First-principles data

TiCoCu (Cmcm) | r2SCAN | ρ × λ (worst axis): 78.3 ×10⁻¹⁶ Ω m²
ordered Ga0.6Al0.4 (P-1) | r2SCAN | ρ × λ (worst axis): 7.96 ×10⁻¹⁶ Ω m²
CaSn4 (Cmcm) | r2SCAN | ρ × λ (worst axis): 16.8 ×10⁻¹⁶ Ω m²
Ti2Rh3In2 (R-3m) | r2SCAN | ρ × λ (worst axis): 24.5 ×10⁻¹⁶ Ω m²
K3Ag2PbCl9 (P-3m1) | r2SCAN+rVV10 | ρ × λ (worst axis): 64.7 ×10⁻¹⁶ Ω m²
CrTeS (P3m1) | r2SCAN+rVV10 | ρ × λ (worst axis): 119 ×10⁻¹⁶ Ω m² | transport spin polarization Pt: 5 %
WFe4Ge (Imma) | r2SCAN | ρ × λ (worst axis): 35.4 ×10⁻¹⁶ Ω m²
Ca3In2Sn4 (C2/m) | r2SCAN | ρ × λ (worst axis): 188 ×10⁻¹⁶ Ω m²
CaLa3Ir (C2) | r2SCAN | ρ × λ (worst axis): 49.9 ×10⁻¹⁶ Ω m² | transport spin polarization Pt: 7 %
YRhZn (Cmcm) | r2SCAN | ρ × λ (worst axis): 23.5 ×10⁻¹⁶ Ω m²
HfTiTa2B4 (Pmm2) | r2SCAN | ρ × λ (worst axis): 29.6 ×10⁻¹⁶ Ω m²
Pd2Cu5Zn (Pbam) | r2SCAN | ρ × λ (worst axis): 14.0 ×10⁻¹⁶ Ω m²